Computed values

## TiPuCl6 (C2/m)
HSE results
theoretical least direct gap: 2.63 eV

## RhIn2Na2O6 (C2/m)
HSE results
theoretical least direct gap: 1.64 eV

## KCaBr3 (potassium calcium bromide) (Pnma)
HSE results
theoretical least direct gap: 5.98 eV
theoretical band gap with spin-orbit coupling: 5.81 eV
theoretical least direct gap with spin-orbit coupling: 5.81 eV

## NpTlO3 (P4/mbm)
HSE results
theoretical least direct gap: 2.70 eV

## Al3PmSrO7 (Cmm2)
HSE results
remark: 4f levels left out
theoretical least direct gap: 6.21 eV

## TiBrCl (Pmn21)
HSE results
theoretical least direct gap: 2.73 eV

## InAsS3 (Cmc21)
GW (G0W0 from r²SCAN) results
theoretical least direct gap: 2.19 eV
quasiparticle weight at valence top: 0.76
quasiparticle weight at conduction bottom: 0.78
theoretical band gap with spin-orbit coupling: 1.56 eV
theoretical least direct gap with spin-orbit coupling: 2.18 eV

## InP (indium(III) phosphide)
rVV10 results
theoretical least direct gap: 0.21 eV
measured: band gap = 1.34 eV (298 K)

## TiNb2O7 (Cm)
r²SCAN results
theoretical least direct gap: 1.90 eV

## BaAg2SiTeS3 (P1)
HSE results
theoretical least direct gap: 1.77 eV
theoretical band gap with spin-orbit coupling: 1.76 eV
theoretical least direct gap with spin-orbit coupling: 1.76 eV

## C8H22Al2F2N2O8P2 (P-1)
r²SCAN+rVV10 results
theoretical least direct gap: 6.43 eV

## Tl2Se2O5 (P1)
HSE results
theoretical least direct gap: 4.38 eV
theoretical band gap with spin-orbit coupling: 4.23 eV
theoretical least direct gap with spin-orbit coupling: 4.34 eV

## InCaF5 (C2/c)
r²SCAN results
theoretical least direct gap: 5.95 eV

## Cs2PoBr4Cl2 (I4/mmm)
HSE results
theoretical least direct gap: 3.65 eV
theoretical band gap with spin-orbit coupling: 2.42 eV
theoretical least direct gap with spin-orbit coupling: 2.78 eV

## C2H18N18 (P-1)
HSE results
theoretical least direct gap: 3.39 eV
theoretical band gap with spin-orbit coupling: 3.37 eV

## AuPO4 (gold(III) phosphate) (C2/c)
HSE results
theoretical least direct gap: 3.56 eV
theoretical band gap with spin-orbit coupling: 3.64 eV